Computed values

crystal, symmetry, system, functional, remark, result
Hf2MgN3, "Pnma, no. 62", -, r²SCAN, -, interband ε2 at 3 eV 1.3; interband ε2 at 5 eV 5.1
FeHfSbO6, P42nm, "(100) surface, ending in 3 O over FeHfSb, from the bulk band edges", HSE, -, conduction band minimum below the vacuum level 5.61 eV
Pt2PdMgO6, "Cmmm, no. 65", Pd on the Mg site, HSE, -, (+/0) CTL above the VBM 0.56 eV; (+/0) CTL below the CBM 1.61 eV; (0/-) CTL above the VBM 2.02 eV; (0/-) CTL below the CBM 0.15 eV
Ni2WC8N8, "I4/mcm, no. 140", -, r2SCAN+SOC, "The undoped crystal's own electrons and holes change the coefficient by 10 μV/K or more up to 10¹⁸ per cm³ at 900 K, and the second set's often at heavier doping and lower temperature too. Those values hang on the gap, and on giving electrons and holes the same relaxation time. r2SCAN usually makes a gap too narrow", intrinsic σ/τ at 600 K 5e-05 ×10¹⁸ per Ω m s; intrinsic σ/τ at 900 K 0.0031 ×10¹⁸ per Ω m s
AuPd4Mn, "C2/m, no. 12", -, r²SCAN, -, magnetic moment 0.00 Bohr magnetons per atom
Ag2B2Se3S, "C2, no. 5", at 300 K, r²SCAN, -, a-axis lattice thermal conductivity 0.78 W/(m K); lattice thermal conductivity along [010] 1.0 W/(m K); LTC along the c-axis 0.96 W/(m K)
Ba2MgSi2O7, C2/c, "Si on Mg's site, in the growth that favours it most", r2SCAN with HSE06 band edges, further charges may be stable, defect formation energy of the +2 charge state for EF at the valence band edge -7.08 eV; defect formation energy of the +1 charge state for EF at the valence band edge -1.91 eV; defect formation energy of the 0 charge state for EF at the valence band edge 2.55 eV; defect formation energy of the -1 charge state for EF at the valence band edge 8.87 eV; defect formation energy of the -2 charge state for EF at the valence band edge 15.06 eV
CsKSb, R-3m, -, r²SCAN, -, ρ_calc 3.50 g/cc; energy above the convex hull of competing phases 47 meV per atom; cohesive energy 1.90 eV/atom
AlMoTi2, "P4/mmm, no. 123", -, HSE, -, N(E) within ~0.2 eV of EF 0.423 states/eV per atom; average electron speed at the Fermi level 4.873 10⁵ m/s; isotropic shear modulus μ (Hill approximation) 59.92 GPa; Hill-averaged Young's modulus 158.4 GPa; single-crystal elastic constant C11 259.2 GPa; single-crystal elastic constant C12 109.8 GPa
Sn2Mo3Ti, "P3m1, no. 156", -, r²SCAN, -, heat of formation -0.07 eV/atom
Sn5SrBa4O15, "P4/mmm, no. 123", -, HSE, -, computed Eg 2.56 eV
GaCd2AgTe4(110), "I-42m, no. 121", "outermost layer Te, subsurface 2 Cd, from the bulk band edges", r2SCAN+rVV10, -, conduction band minimum below the vacuum level 4.40 eV
Na6H5F, "C2/m, no. 12", -, r²SCAN, -, n(H 1s) per atom summed over filled states 1.6; normalized first moment of the occupied H 1s projected density of states about the VBM -0.81 eV; n(F 2p) per atom summed over filled states 5.8; normalized first moment of the occupied F 2p projected density of states about the VBM -3.84 eV
Np3AcTl2O12, "C2/m, no. 12", -, r2SCAN+U, -, n(Tl 6s) per atom summed over filled states 1.8; normalized first moment of the occupied Tl 6s projected density of states about the VBM -2.69 eV; n(Tl 6p) per atom summed over filled states 0.4; normalized first moment of the occupied Tl 6p projected density of states about the VBM -2.53 eV; n(Ac 6d) per atom summed over filled states 0.9; normalized first moment of the occupied Ac 6d projected density of states about the VBM -2.86 eV
Ca2NaRbP2, "P4mm, no. 99", -, GGA-PBEsol, -, heat of formation -0.74 eV/atom
Rh2FeGe, "I4/mmm, no. 139", spins up-up-down, MGGAC, -, N(E) within ~0.4 eV of EF 0.467 states/eV per atom; spin polarisation of the electronic states near the Fermi level -9.61 %; highest spin magnetic moment among all atomic sites 3.344 Bohr magnetons
Al4PtIrCa2, "Amm2, no. 38", -, r²SCAN, -, real part of the dielectric constant at a wavelength of 633 nm -8.5; dielectric loss factor ε″ at 633 nm wavelength 9.3
C7H9N3O4, "P-1, no. 2", -, r2SCAN+SOC, -, VB spin splitting 0.00 meV; valence-band spin-splitting strength αv 0.00 eV Å; conduction-band spin splitting 0.00 meV; conduction-band spin-splitting coefficient α 0.00 eV Å
Au2Cu8Ge, "C2/m, no. 12", -, r²SCAN, -, n(Cu 3d) per atom summed over filled states 9.8; normalized first moment of the occupied Cu 3d projected density of states about EF -2.87 eV; n(Au 5d) per atom summed over filled states 9.7; normalized first moment of the occupied Au 5d projected density of states about EF -5.02 eV; n(Ge 4s) per atom summed over filled states 1.6; normalized first moment of the occupied Ge 4s projected density of states about EF -8.83 eV
Ir2Ti2Ca, "I4/mmm, no. 139", -, r²SCAN, -, reflectance (λ = 450 nm) 43 %; reflectance (λ = 550 nm) 43 %; reflectance (λ = 633 nm) 44 %; reflectance (λ = 650 nm) 46 %
C4H12CuN2O4, "P21/c, no. 14", at 0.5 GPa, r2SCAN+D3(BJ), doubtful: two programs disagree under rVV10, effective mass of electrons 4.61 m₀
C20H16Cl2N2O4Zn2, "P-1, no. 2", -, r2SCAN+rVV10, -, Vzz(N) -5.67 ×10²¹ V/m²; quadrupole asymmetry parameter for nitrogen 0.02; N quadrupolar coupling magnitude 2.80 MHz; position of the highest-frequency peak in the nitrogen NQR spectrum 2.12 MHz; Vzz(Zn) 4.01 ×10²¹ V/m²; quadrupole asymmetry parameter for zinc 0.28
In2Ni2Ba, "P4/nmm, no. 129", -, r²SCAN, -, ⟨q_Bader⟩(Ba) 1.21 e; ⟨q_Bader⟩(Ni) -0.57 e; ⟨q_Bader⟩(In) -0.04 e
"crystalline TaAlN2/a-ZrO2 stack, interfacial oxygen 2 nm⁻²", -, -, r²SCAN, a learned potential made the glass, workfunction of the detached gate metal 4.694 eV; unrelaxed W_sep 3.369 J m-2